First-principles data

r2SCAN + spin-orbit coupling run on La2Co4GaAl (space group P-3m1) finished: anisotropy constant K = -1.24 MJ/m³, MCA energy = -0.30 meV per magnetic atom, net spin magnetization = 0.45 T
r2SCAN + spin-orbit coupling run on Ca2ScRuO6 (space group P21/c) finished: anisotropy constant K = 0.21 MJ/m³, MCA energy = 0.16 meV per magnetic atom
r2SCAN + spin-orbit coupling run on Mo7Mn (space group R-3m) finished: anisotropy constant K = -0.45 MJ/m³, MCA energy = -0.35 meV per magnetic atom
r2SCAN + spin-orbit coupling run on SrNi3 (space group Cmcm) finished: anisotropy constant K = 0.69 MJ/m³, MCA energy = 0.10 meV per magnetic atom
r2SCAN + spin-orbit coupling run on CoNiPt2 (space group Pmmm) finished: anisotropy constant K = 6.62 MJ/m³, MCA energy = 1.1 meV per magnetic atom, μ₀H_a = 20 T, dimensionless magnetic hardness (κ) = 3.48, net spin magnetization = 0.83 T
r2SCAN + spin-orbit coupling run on YV2Co10 (space group Immm) finished: anisotropy constant K = 0.77 MJ/m³, MCA energy = 0.078 meV per magnetic atom, μ₀H_a = 1.8 T, dimensionless magnetic hardness (κ) = 0.91, upper limit of the energy product = 234 kJ/m³, net spin magnetization = 1.08 T [expt.: YV2Co10 (ThMn12 type, I4/mmm): saturation moment per atom = 0.553 μB (77 K)]
r2SCAN + spin-orbit coupling run on TiPdP (space group Pnma) finished: anisotropy constant K = 0.11 MJ/m³, MCA energy = 0.030 meV per magnetic atom, μ₀H_a = 1.3 T, dimensionless magnetic hardness (κ) = 1.72, upper limit of the energy product = 10 kJ/m³, net spin magnetization = 0.22 T
r2SCAN + spin-orbit coupling run on HfMn2B2 (space group I4/mmm) finished: anisotropy constant K = 1.40 MJ/m³, MCA energy = 0.24 meV per magnetic atom